First-principles data

r2SCAN and r2SCAN+rVV10 gives CuCd₂GaSe₄ in I4̄2m an ωLO,max of 250 cm⁻¹.
DFT (r2SCAN) predicts that Tl₂P₂S₆ in Immm has an ωLO,max of 669 cm⁻¹.
DFT (r2SCAN) gives Ba₃PdAl₁₀O₂₀ in C2/m an ωLO,max of 986 cm⁻¹.
DFT (r2SCAN) gives Cu₂CdSiSe₂S₂ in C2 an ωLO,max of 507 cm⁻¹.
r2SCAN and r2SCAN+rVV10 gives MgHgSn2P4 in I-4 an ωLO,max of 380 cm⁻¹.
r2SCAN and r2SCAN+rVV10 gives ordered AlSb₀.₇₅As₀.₂₅ in P4̄3m an ωLO,max of 350 cm⁻¹.
r2SCAN+U and HSE06 predicts that Cs2MnV2O6Br2 in Cmm2 has an ωLO,max of 1020 cm⁻¹.
r2SCAN and r2SCAN+rVV10 predicts that Ba4In2Te2Se5 in P4/mbm has an ωLO,max of 239 cm⁻¹.
DFT (r2SCAN) predicts that SrErCuS₃ in Cmcm has an ωLO,max of 303 cm⁻¹.
DFT (r2SCAN) gives Ho₂SiO₄Se in Pbcm an ωLO,max of 1004 cm⁻¹.
r2SCAN and r2SCAN+rVV10 gives Mo₃Te₄Se₂ in P3m1 an ωLO,max of 337 cm⁻¹.
r2SCAN+U and HSE06 gives BaCo₂(AsO₄)₂ in R3̄ an ωLO,max of 909 cm⁻¹.
DFT (r2SCAN) predicts that Ga₂AlN₃ in Imm2 has an ωLO,max of 815 cm⁻¹.
DFT (r2SCAN) predicts that GaAl3P4 in P-43m has an ωLO,max of 488 cm⁻¹.
DFT (r2SCAN) predicts that ZnSeO₄·H₂O in C2/c has an ωLO,max of 3360 cm⁻¹.
DFT (r2SCAN) predicts that LaInO₃ in P6₃cm has an ωLO,max of 633 cm⁻¹.
r2SCAN and HSE06 gives CaCuAs₂O₇ in P2₁/c an ωLO,max of 942 cm⁻¹.
DFT (r2SCAN) predicts that MgGa2GeN4 in I-42m has an ωLO,max of 787 cm⁻¹.
DFT (r2SCAN) predicts that SrSe₂O₅ in P1̄ has an ωLO,max of 908 cm⁻¹.
r2SCAN+U and HSE06 gives MoO(PO4) in Cc an ωLO,max of 1185 cm⁻¹.
r2SCAN+U+rVV10 and HSE06 gives VRe₂O₉ in Cmc2₁ an ωLO,max of 1084 cm⁻¹.
r2SCAN and r2SCAN+rVV10 gives MgGa2Te2Se2 in P1 an ωLO,max of 303 cm⁻¹.
DFT (r2SCAN) gives PtAlTaO₆ in P4₂nm an ωLO,max of 830 cm⁻¹.
r2SCAN and r2SCAN+rVV10 gives BaSr₂Bi₂ in P3̄m1 an ωLO,max of 135 cm⁻¹.
DFT (r2SCAN) gives Ba₂AlNbO₆ in Fm3̄m an ωLO,max of 675 cm⁻¹.